Calculated properties

Ba2BiSb2 (Immm) | r2SCAN+rVV10 | shear modulus: 19 GPa | Young's modulus (Y): 50 GPa
Ni3ZnN (Cmcm, No. 63) | DFT (r2SCAN) | shear modulus: 69 GPa | Young's modulus (Y): 185 GPa